Calculations on Mg2CoWO6 (P21/c, No. 14) with r²SCAN+U yield a bulk-to-shear modulus ratio of 2.07, a longitudinal wave velocity of 6.44 km/s, a v$_t$ of 3.49 km/s, a mean sound speed of 3.89 km/s, a characteristic Debye temperature Θ of 533 K and a minimum lattice thermal conductivity of 1.6 W/m-K.
With dielectric-dependent PBE0, we obtain for amorphous Pr0.7Al0.3O1.5 on GaN (remark: a learned potential made the glass; 4f levels left out) a theoretical band gap of the dielectric of 5.345 eV.
Calculations on NbCuIn (I4mm) with r2SCAN yield a L* value of 74, a CIELAB a* (+ red, − green) of 2, a CIELAB b* (+ yellow, − blue) of -4 and a metric chroma C*$_{ab}$ of 4.
With HSE06, we obtain for N on P's site next to a vacancy of In in zinc-blende InP (F-43m) (remark: N_P–v_In can rearrange into a lower defect; v_In can rearrange into a lower defect) a binding energy for (N$_{P}$–Va$_{In}$)$^{-2}$ from N$_{P}^{0}$ + Va$_{In}^{-2}$ (> 0 is attractive) of 0.21 eV and a binding energy for (N$_{P}$–Va$_{In}$)$^{-3}$ from N$_{P}^{0}$ + Va$_{In}^{-3}$ (> 0 is attractive) of 0.28 eV.
With evGW0, we obtain for Zr5Ti7O24 (Pc) a theoretical energy band gap of 5.43 eV.
With r2SCAN, we obtain for Au2SnSTe2 (P3m1) (on the lattice of In2SnSTe2) (remark: doubtful: this method may have relaxed the cell to another structure than the given one) a lowest ω$_{opt}$(Γ) (< 0 if imaginary) of -30.70 cm^-1.
With r²SCAN+U, we obtain for Zn$_2$FeIrO$_6$ (P2$_1$/c, no. 14) a bulk-to-shear modulus ratio of 2.52, a longitudinal wave velocity of 6.31 km/s, a v$_t$ of 3.22 km/s, a mean sound speed of 3.61 km/s, a characteristic Debye temperature Θ of 496 K and a minimum lattice thermal conductivity of 1.5 W/m-K.
With r2SCAN, we obtain for Cu$_6$GeMoS$_8$ (P6$_3$mc, no. 186) (calculated at 600 K) a frequency below which phonons contribute 50% of κ$_L$ in 100 nm grains of 43 cm^-1 and a frequency below which phonons contribute 90% of κ$_L$ in 100 nm grains of 64 cm^-1.
With r2SCAN, we obtain for La4AgSn8 (Pmm2) a plasma frequency of 3.35 eV, a v$_F$,rms of 5.27 ×10⁵ m/s, a figure of merit ρ$_{0λ}$ of 27.4 ×10⁻¹⁶ Ω m², a ħω_p,min of 1.25 eV, a plasma frequency along the direction where it is highest of 4.32 eV and a product of resistivity and electron mean free path along the most favourable axis of 16.8 ×10⁻¹⁶ Ω m².
Calculations on a vacant tin site (Va$_{Sn}$) in MgGa$_2$SnAs$_4$ (I$\bar{4}$2m, no. 121) (at the defect's most favorable μ limit) with r²SCAN+rVV10 with HSE06 band edges (remark: further charges may be stable) yield a defect formation energy ΔH$_D$,q (q = +2, E$_F$ = E$_V$) of 1.68 eV, a defect formation energy ΔH$_D$,q (q = +1, E$_F$ = E$_V$) of 2.32 eV, a defect formation energy ΔH$_D$,q (q = 0, E$_F$ = E$_V$) of 2.73 eV, a defect formation energy ΔH$_D$,q (q = -1, E$_F$ = E$_V$) of 3.54 eV, a defect formation energy ΔH$_D$,q (q = -2, E$_F$ = E$_V$) of 4.50 eV and a defect formation energy ΔH$_D$,q (q = -3, E$_F$ = E$_V$) of 5.89 eV.
With r2SCAN, we obtain for Sr2Cu3Ge (Fmmm) a hyperbolic bandwidth of 0.24 eV and an interband ε$_2$ averaged over 800–2500 nm of 30.
Calculations on Mg$_7$Au$_2$In (I4/mmm, no. 139) with r2SCAN yield a hyperbolic bandwidth of 0.00 eV and an interband ε$_2$ averaged over 800–2500 nm of 33.
With HSE06+SOC, we obtain for electron carriers in Ba$_6$Mg$_7$F$_{26}$ (Immm, no. 71) a thermopower at 600 K for a doping level of 1e+18 cm⁻³ of -495 uV/K, a thermopower at 600 K for a doping level of 1e+19 cm⁻³ of -300 uV/K and a thermopower at 600 K for a doping level of 1e+20 cm⁻³ of -126 uV/K.
Calculations on the indium–vacancy complex (In$_{Ga}$–Va$_{N}$) in gallium(III) nitride (GaN) with r2SCAN yield a transition level ε(+2/+3) measured from the VBM of -0.54 eV, a transition level ε(+1/+2) measured from the VBM of -0.44 eV and a transition level ε(0/+1) measured from the VBM of 2.38 eV.
With r2SCAN, we obtain for Fe2TaGe (Fm-3m) a germanium 4p occupation number per atom of 3.1 and a normalized first moment of the occupied Ge 4p projected density of states about E$_F$ of -4.85 eV.
Calculations on Y$_2$Cu$_2$In (P4/mbm, no. 127) with r2SCAN yield an Y-4d N(E$_F$) per eV per Y atom of 1.19, a Cu-3d N(E$_F$) per eV per Cu atom of 0.096, an In-5s N(E$_F$) per eV per In atom of 0.023 and an In-5p N(E$_F$) per eV per In atom of 0.53.
With r2SCAN, we obtain for LuPb$_2$ (I4/mmm, no. 139) a Lu-5d N(E$_F$) per eV per Lu atom of 1.20, a Lu-4f N(E$_F$) per eV per Lu atom of 0.001, a Pb-6s N(E$_F$) per eV per Pb atom of 0.043 and a Pb-6p N(E$_F$) per eV per Pb atom of 0.60.
Calculations on Li2PaPd5 (I4/mmm, No. 139) with r2SCAN yield an Im ε$_{inter}$ at ħω = 3 eV of 17 and an Im ε$_{inter}$ at ħω = 5 eV of 9.2.
With HSE06, we obtain for InSiGe$_2$C$_3$N (Pm, no. 6) (keeping the GaSiGe$_2$C$_3$N lattice) a theoretical energy band gap of 3.08 eV.
With r2SCAN, we obtain for Hf$_3$Ir$_2$CuAl$_3$ (P$\bar{6}$2m, no. 189) an Im ε$_{inter}$ at ħω = 0.5 eV of 8.0, an Im ε$_{inter}$ at ħω = 0.75 eV of 23, an Im ε$_{inter}$ at ħω = 1 eV of 36, an Im ε$_{inter}$ at ħω = 1.25 eV of 42, an Im ε$_{inter}$ at ħω = 1.5 eV of 35 and an Im ε$_{inter}$ at ħω = 2 eV of 24.
With r2SCAN, we obtain for ZnBeSi$_2$N$_4$ (I$\bar{4}$, no. 82) a theoretical direct band gap of 4.23 eV.
With PET-OMat-S (machine-learned potential), we obtain for CrPt (Pmma, no. 51) (keeping the VPt lattice) a bulk modulus of 65 GPa.
Calculations on CuSeO$_4$·H$_2$O (P$\bar{1}$, no. 2) with HSE06 yield a magnitude of the largest Cu magnetic moment within atomic spheres of 0.79 Bohr magnetons.
With r2SCAN, we obtain for Na$_3$IrO$_4$ (Cmmm, no. 65) (calculated at 600 K) a percentage ratio of third-order to harmonic forces under classical thermal sampling of 28, a four-phonon share of heat-carrying phonon scattering in per cent of 30 and a coherence contribution to lattice thermal conductivity in percent of 9.